{"compound": "tetragonal ordered Mg₂Ge₀.₅Si₀.₅", "space_group": "P4/mmm, #123", "method": "DFT (r2SCAN)", "mean phonon frequency (Mg) [cm-1]": 219, "mean phonon frequency (Ge) [cm-1]": 152, "mean phonon frequency (Si) [cm-1]": 254}
{"compound": "MnZr2TaO8", "space_group": "C2/m", "method": "r²SCAN+U", "mean phonon frequency (Mn) [cm-1]": 253, "mean phonon frequency (Zr) [cm-1]": 212, "mean phonon frequency (Ta) [cm-1]": 165, "mean phonon frequency (O) [cm-1]": 429}
{"compound": "Ba3Al2N4", "space_group": "C2/c", "method": "DFT (r2SCAN)", "mean phonon frequency (Ba) [cm-1]": 95, "mean phonon frequency (Al) [cm-1]": 404, "mean phonon frequency (N) [cm-1]": 424}
{"compound": "tetragonal Ga₂TeS₄", "space_group": "I4/m, #87", "method": "r²SCAN+rVV10", "mean phonon frequency (Ga) [cm-1]": 179, "mean phonon frequency (Te) [cm-1]": 97, "mean phonon frequency (S) [cm-1]": 253}